iridium indium germanide IrIn6Ge2 (P-62m) by DFT (r2SCAN) => formation energy relative to the convex hull 95 meV atom⁻¹, E_coh 3.29 eV/atom, N(E_F) 0.29 per eV per atom, γ_bare 6.21 mJ/(mol K²), volumetric mass density 8.57 g/cm^3, SOC-corrected formation energy -0.030 eV/atom
Mg3Ni2Ga3 intermetallic (Cmcm) by DFT (r2SCAN) => formation energy relative to the convex hull 55 meV atom⁻¹, E_coh 3.15 eV/atom, N(E_F) 0.38 per eV per atom, γ_bare 7.12 mJ/(mol K²), volumetric mass density 5.08 g/cm^3
Ir3Ga7 (Im-3m) by DFT (r2SCAN) => formation energy relative to the convex hull 88 meV atom⁻¹, E_coh 4.51 eV/atom, N(E_F) 0.32 per eV per atom, γ_bare 7.6 mJ/(mol K²), volumetric mass density 10.49 g/cm^3, SOC-corrected formation energy -0.378 eV/atom
AcPdPtO6 (P-31c) by DFT (r2SCAN) => formation energy relative to the convex hull 76 meV atom⁻¹, E_coh 4.80 eV/atom, N(E_F) 0.56 per eV per atom, γ_bare 11.88 mJ/(mol K²), volumetric mass density 8.15 g/cm^3, SOC-corrected formation energy -1.449 eV/atom
LaNi3Cu9 intermetallic (C2/m) by DFT (r2SCAN) => formation energy relative to the convex hull 40 meV atom⁻¹, E_coh 4.14 eV/atom, N(E_F) 0.45 per eV per atom, γ_bare 13.9 mJ/(mol K²), volumetric mass density 8.72 g/cm^3
strontium palladium arsenide Sr4Pd5As5 (Cmcm) by DFT (r2SCAN) => formation energy relative to the convex hull 0.0 meV atom⁻¹, E_coh 4.01 eV/atom, N(E_F) 0.35 per eV per atom, γ_bare 11.5 mJ/(mol K²), volumetric mass density 6.74 g/cm^3
Ba2Pt4Bi3Sb (P-4m2) by r2SCAN+rVV10 => formation energy relative to the convex hull 34 meV atom⁻¹, E_coh 4.65 eV/atom, N(E_F) 0.52 per eV per atom, γ_bare 12.2 mJ/(mol K²), volumetric mass density 11.71 g/cm^3, SOC-corrected formation energy -0.639 eV/atom
Sr3Ni2Ir7 intermetallic (R-3m) by DFT (r2SCAN) => formation energy relative to the convex hull 39 meV atom⁻¹, E_coh 5.63 eV/atom, N(E_F) 0.82 per eV per atom, γ_bare 23.2 mJ/(mol K²), volumetric mass density 13.54 g/cm^3, SOC-corrected formation energy -0.259 eV/atom
nickel gallium antimonide Ni7GaSb2 (I4/mmm) by DFT (r2SCAN) => formation energy relative to the convex hull 79 meV atom⁻¹, E_coh 4.18 eV/atom, N(E_F) 0.53 per eV per atom, γ_bare 12.6 mJ/(mol K²), volumetric mass density 8.77 g/cm^3, SOC-corrected formation energy -0.132 eV/atom
Ti3FeRh4 intermetallic (C2/m) by DFT (r2SCAN) => formation energy relative to the convex hull 26 meV atom⁻¹, E_coh 5.77 eV/atom, N(E_F) 0.63 per eV per atom, γ_bare 11.92 mJ/(mol K²), volumetric mass density 8.87 g/cm^3
La2Mg3Ru2 (C2/m) by DFT (r2SCAN) => formation energy relative to the convex hull 73 meV atom⁻¹, E_coh 3.81 eV/atom, N(E_F) 0.49 per eV per atom, γ_bare 8.12 mJ/(mol K²), volumetric mass density 5.57 g/cm^3
La2Pt4Ge3P (Pm) by DFT (r2SCAN) => formation energy relative to the convex hull 31 meV atom⁻¹, E_coh 5.62 eV/atom, N(E_F) 0.50 per eV per atom, γ_bare 11.7 mJ/(mol K²), volumetric mass density 11.38 g/cm^3, SOC-corrected formation energy -1.044 eV/atom
BaSrPt2Ga4 intermetallic (Amm2) by DFT (r2SCAN) => formation energy relative to the convex hull 32 meV atom⁻¹, E_coh 4.11 eV/atom, N(E_F) 0.46 per eV per atom, γ_bare 8.72 mJ/(mol K²), volumetric mass density 8.13 g/cm^3, SOC-corrected formation energy -0.779 eV/atom
strontium copper bismuth antimonide Sr2Cu4BiSb3 (P-4m2) by DFT (r2SCAN) => formation energy relative to the convex hull 37 meV atom⁻¹, E_coh 3.38 eV/atom, N(E_F) 0.30 per eV per atom, γ_bare 7.1 mJ/(mol K²), volumetric mass density 7.25 g/cm^3, SOC-corrected formation energy -0.456 eV/atom
rhodium palladium silicide Rh3PdSi2 (Pmc21) by DFT (r2SCAN) => formation energy relative to the convex hull 10 meV atom⁻¹, E_coh 5.70 eV/atom, N(E_F) 0.57 per eV per atom, γ_bare 8.04 mJ/(mol K²), volumetric mass density 9.67 g/cm^3
Sc2PdCu intermetallic (P4/mmm) by DFT (r2SCAN) => formation energy relative to the convex hull 2 meV atom⁻¹, E_coh 4.60 eV/atom, N(E_F) 0.69 per eV per atom, γ_bare 6.48 mJ/(mol K²), volumetric mass density 6.20 g/cm^3
Ta2ZnAl3 (P63/mmc) by DFT (r2SCAN) => formation energy relative to the convex hull 35 meV atom⁻¹, E_coh 5.01 eV/atom, N(E_F) 0.30 per eV per atom, γ_bare 4.26 mJ/(mol K²), volumetric mass density 9.26 g/cm^3, SOC-corrected formation energy -0.314 eV/atom
Ca3Mn2SbO9 (P-1) by r2SCAN+U => formation energy relative to the convex hull 22 meV atom⁻¹, N(E_F) 0.03 per eV per atom, γ_bare 1.1 mJ/(mol K²), volumetric mass density 4.88 g/cm^3, SOC-corrected formation energy -2.526 eV/atom
Sr2CaLaPt intermetallic (P4/mmm) by DFT (r2SCAN) => formation energy relative to the convex hull 92 meV atom⁻¹, E_coh 3.50 eV/atom, N(E_F) 0.70 per eV per atom, γ_bare 8.25 mJ/(mol K²), volumetric mass density 4.36 g/cm^3, SOC-corrected formation energy -0.423 eV/atom
Nb2MnIn intermetallic (P4/mmm) by DFT (r2SCAN) => formation energy relative to the convex hull 109 meV atom⁻¹, E_coh 4.60 eV/atom, N(E_F) 0.52 per eV per atom, γ_bare 4.92 mJ/(mol K²), volumetric mass density 8.19 g/cm^3
Ni2Te2BrCl (Pmm2) by r2SCAN+rVV10 => formation energy relative to the convex hull 119 meV atom⁻¹, E_coh 3.40 eV/atom, N(E_F) 0.34 per eV per atom, γ_bare 4.74 mJ/(mol K²), volumetric mass density 6.01 g/cm^3, SOC-corrected formation energy -0.457 eV/atom
Mg8RuAu2 intermetallic (Immm) by DFT (r2SCAN) => formation energy relative to the convex hull 58 meV atom⁻¹, E_coh 2.73 eV/atom, N(E_F) 0.34 per eV per atom, γ_bare 8.8 mJ/(mol K²), volumetric mass density 5.57 g/cm^3, SOC-corrected formation energy -0.299 eV/atom
Cu10In7 intermetallic (C2/m) by DFT (r2SCAN) => formation energy relative to the convex hull 0.0 meV atom⁻¹, E_coh 3.33 eV/atom, N(E_F) 0.22 per eV per atom, γ_bare 8.7 mJ/(mol K²), volumetric mass density 8.73 g/cm^3
Sc2InS (R-3m) by DFT (r2SCAN) => formation energy relative to the convex hull 23 meV atom⁻¹, E_coh 4.67 eV/atom, N(E_F) 0.50 per eV per atom, γ_bare 4.68 mJ/(mol K²), volumetric mass density 4.71 g/cm^3
Er3Ni6Si2 (Im-3m) by DFT (r2SCAN) => formation energy relative to the convex hull 0.0 meV atom⁻¹, N(E_F) 0.25 per eV per atom, γ_bare 6.6 mJ/(mol K²), volumetric mass density 9.34 g/cm^3
rubidium copper iron fluoride Rb2Cu3FeF12 (C2/m) by r2SCAN+U => formation energy relative to the convex hull 3 meV atom⁻¹, N(E_F) 0.07 per eV per atom, γ_bare 3.1 mJ/(mol K²), volumetric mass density 4.01 g/cm^3
CaAu3Al3 intermetallic (P21/m) by DFT (r2SCAN) => formation energy relative to the convex hull 73 meV atom⁻¹, E_coh 3.87 eV/atom, N(E_F) 0.36 per eV per atom, γ_bare 5.95 mJ/(mol K²), volumetric mass density 8.80 g/cm^3, SOC-corrected formation energy -0.592 eV/atom
actinium neptunium nitride Ac5NpN6 (C2/m) by DFT (r2SCAN) => formation energy relative to the convex hull 14 meV atom⁻¹, E_coh 5.55 eV/atom, N(E_F) 0.27 per eV per atom, γ_bare 7.6 mJ/(mol K²), volumetric mass density 10.25 g/cm^3, SOC-corrected formation energy -1.330 eV/atom
MnFeAl2 (Pmmm) by DFT (r2SCAN) => formation energy relative to the convex hull 29 meV atom⁻¹, E_coh 4.03 eV/atom, N(E_F) 0.40 per eV per atom, γ_bare 3.80 mJ/(mol K²), volumetric mass density 5.16 g/cm^3
Co4Be3B (P4/mmm) by DFT (r2SCAN) => formation energy relative to the convex hull 41 meV atom⁻¹, E_coh 4.76 eV/atom, N(E_F) 0.48 per eV per atom, γ_bare 9.04 mJ/(mol K²), volumetric mass density 6.92 g/cm^3
Sr5In2Bi6 intermetallic (Pbam) by r2SCAN+rVV10 => formation energy relative to the convex hull 0.0 meV atom⁻¹, E_coh 3.19 eV/atom, N(E_F) 0.16 per eV per atom, γ_bare 5.1 mJ/(mol K²), volumetric mass density 6.94 g/cm^3, SOC-corrected formation energy -0.858 eV/atom
La3Ni2Rh7 (R-3m) by DFT (r2SCAN) => formation energy relative to the convex hull 5 meV atom⁻¹, E_coh 5.48 eV/atom, N(E_F) 0.79 per eV per atom, γ_bare 22.3 mJ/(mol K²), volumetric mass density 9.97 g/cm^3